hexagonal ScNb3O6 (space group P6_322) / HSE06 / theoretical Eg (direct) 1.93 eV / bandgap calculated with spin–orbit coupling (SOC) 1.88 eV / calculated density 5.93 g cm⁻³ / energy relative to competing phases -49 meV per atom
BaMgGeS4 (space group P21/m) / HSE06 / theoretical Eg (direct) 2.98 eV / bandgap calculated with spin–orbit coupling (SOC) 2.87 eV